| compound | symmetry | case | method | remark | result | experiment |
|---|---|---|---|---|---|---|
| Ti4Fe2In5 | P2/m, monoclinic | - | r²SCAN | - | E_above_hull 26 meV per atom; cohesion energy 3.86 eV/atom; density of states at the Fermi level 0.51 per eV per atom; unrenormalised electronic heat capacity coefficient 13.3 mJ/(mol K²); ρ_calc 7.25 g/cm^3 | - |
| MgZnMo2As4 | P-3m1, trigonal | - | PBEsol+DMFT | - | Sommerfeld constant 4.320 mJ/(mol K²) | - |
| ScRuP | P-62m | - | r²SCAN | - | E_above_hull 0.0 meV per atom; cohesion energy 5.86 eV/atom; density of states at the Fermi level 0.30 per eV per atom; unrenormalised electronic heat capacity coefficient 2.10 mJ/(mol K²); ρ_calc 6.58 g/cm^3 | - |
| Y2Pt3AuGa4 | P-4m2, tetragonal | - | r²SCAN | - | E_above_hull 26 meV per atom; cohesion energy 4.95 eV/atom; density of states at the Fermi level 0.48 per eV per atom; unrenormalised electronic heat capacity coefficient 11.2 mJ/(mol K²); ρ_calc 11.01 g/cm^3; energy of formation including the spin-orbit interaction -0.938 eV/atom | - |
| Ni6CoMn8O23F | P1 | - | a learned potential, quasi-harmonic to first order, at constant pressure, without any electrons' part, on a structure that the potential relaxed and DFT didn't | - | C_p at 300 K (MLIP) 710 J/(mol K) | - |
| Mg5Pd4Pt | P4/mmm, tetragonal | - | r²SCAN | - | E_above_hull 8 meV per atom; cohesion energy 3.82 eV/atom; density of states at the Fermi level 0.32 per eV per atom; unrenormalised electronic heat capacity coefficient 7.6 mJ/(mol K²); ρ_calc 7.88 g/cm^3; energy of formation including the spin-orbit interaction -0.742 eV/atom | - |
| TbNiSi2 | Cmcm, orthorhombic | - | r²SCAN | - | E_above_hull 0.0 meV per atom; density of states at the Fermi level 0.35 per eV per atom; unrenormalised electronic heat capacity coefficient 3.28 mJ/(mol K²); ρ_calc 7.03 g/cm^3 | - |
| Cu2Sn3 | P63/mmc | - | r²SCAN | - | E_above_hull 72 meV per atom; cohesion energy 3.44 eV/atom; density of states at the Fermi level 0.39 per eV per atom; unrenormalised electronic heat capacity coefficient 4.60 mJ/(mol K²); ρ_calc 7.77 g/cm^3; energy of formation including the spin-orbit interaction 0.076 eV/atom | - |
| germanium-antimony-selenium glass (7 at.% Ge, 31 at.% Sb and 62 at.% Se) | - | - | r2SCAN+rVV10 | a learned potential made the glass | phonon contribution to the entropy at 300 K 5.27 k_B per atom; zero-point energy 23.3 meV per atom | - |
| ZrCoRu2B | P4/mmm, tetragonal | - | r²SCAN | - | E_above_hull 49 meV per atom; cohesion energy 6.30 eV/atom; density of states at the Fermi level 0.42 per eV per atom; unrenormalised electronic heat capacity coefficient 4.90 mJ/(mol K²); ρ_calc 9.16 g/cm^3 | - |
| SiC6.692 glass (2.571 g/cc) | - | - | r2SCAN+rVV10 | a learned potential made the glass | phonon contribution to the entropy at 300 K 0.805 k_B per atom; zero-point energy 148 meV per atom | - |
| Na2CaGdF8 | I-4m2, tetragonal | - | r²SCAN | - | E_above_hull 60 meV per atom; cohesion energy 4.75 eV/atom; density of states at the Fermi level 0.57 per eV per atom; unrenormalised electronic heat capacity coefficient 16.1 mJ/(mol K²); ρ_calc 4.11 g/cm^3 | - |
| Ta2NbRh | Ama2, orthorhombic | - | r²SCAN | - | E_above_hull 0.0 meV per atom; cohesion energy 7.30 eV/atom; density of states at the Fermi level 0.42 per eV per atom; unrenormalised electronic heat capacity coefficient 4.00 mJ/(mol K²); ρ_calc 13.62 g/cm^3; energy of formation including the spin-orbit interaction -0.352 eV/atom | - |
| YNi2B2C | I4/mmm, tetragonal | - | r²SCAN | - | E_above_hull 0.0 meV per atom; cohesion energy 6.13 eV/atom; density of states at the Fermi level 0.55 per eV per atom; unrenormalised electronic heat capacity coefficient 7.74 mJ/(mol K²); ρ_calc 6.18 g/cm^3 | Sommerfeld coefficient = 19.74 mJ/(mol K²) (single crystal, normal state, from 8 T data, relaxation calorimetry) |
| CaZn5 | P6/mmm, hexagonal | - | r²SCAN | - | E_above_hull 0.0 meV per atom; cohesion energy 1.84 eV/atom; density of states at the Fermi level 0.31 per eV per atom; unrenormalised electronic heat capacity coefficient 4.32 mJ/(mol K²); ρ_calc 5.97 g/cm^3 | - |
| La2RuSe | P4/mmm | - | PBEsol+DMFT | - | Sommerfeld constant 6.596 mJ/(mol K²) | - |
| FeZn | P4/mmm, tetragonal | - | r²SCAN | - | E_above_hull 10 meV per atom; cohesion energy 3.08 eV/atom; density of states at the Fermi level 0.40 per eV per atom; unrenormalised electronic heat capacity coefficient 1.86 mJ/(mol K²); ρ_calc 8.04 g/cm^3 | - |
| Bi3TiNbO9 | P21 | - | r²SCAN | - | phonon entropy S_ph(50 K) 42 J/(mol K); phonon entropy S_ph(100 K) 108 J/(mol K); phonon entropy S_ph(200 K) 235 J/(mol K); phonon entropy S_ph(298 K) 339 J/(mol K); phonon entropy S_ph(600 K) 554 J/(mol K); phonon entropy S_ph(1000 K) 727 J/(mol K) | - |
| an amorphous solid of 22.0% Ga, 24.0% Sn, 54.0% Te by atoms | - | - | r2SCAN+rVV10 | a learned potential made the glass | phonon contribution to the entropy at 300 K 5.72 k_B per atom; zero-point energy 19.2 meV per atom | - |
| BiScSe | P4/nmm, tetragonal | - | r2SCAN+rVV10 | - | E_above_hull 112 meV per atom; cohesion energy 4.34 eV/atom; density of states at the Fermi level 0.46 per eV per atom; unrenormalised electronic heat capacity coefficient 3.27 mJ/(mol K²); ρ_calc 7.31 g/cm^3; energy of formation including the spin-orbit interaction -1.175 eV/atom | - |
| CaAgAuIn | F-43m, cubic | - | r²SCAN | - | E_above_hull 87 meV per atom; cohesion energy 3.18 eV/atom; density of states at the Fermi level 0.38 per eV per atom; unrenormalised electronic heat capacity coefficient 3.56 mJ/(mol K²); ρ_calc 8.97 g/cm^3; energy of formation including the spin-orbit interaction -0.488 eV/atom | - |
| ZrOsP | P-62m, hexagonal | - | r²SCAN | - | E_above_hull 26 meV per atom; cohesion energy 6.74 eV/atom; density of states at the Fermi level 0.67 per eV per atom; unrenormalised electronic heat capacity coefficient 4.74 mJ/(mol K²); ρ_calc 11.27 g/cm^3; energy of formation including the spin-orbit interaction -1.001 eV/atom | - |
| Y2InGa2 | P4/mbm, tetragonal | - | r²SCAN | - | E_above_hull 0.0 meV per atom; cohesion energy 4.01 eV/atom; density of states at the Fermi level 0.58 per eV per atom; unrenormalised electronic heat capacity coefficient 6.80 mJ/(mol K²); ρ_calc 6.27 g/cm^3 | - |
| Pt3Pd4 | R3, rhombohedral | on the lattice of Pt3Ni4 | PBEsol+DMFT | - | Sommerfeld constant 25.641 mJ/(mol K²) | - |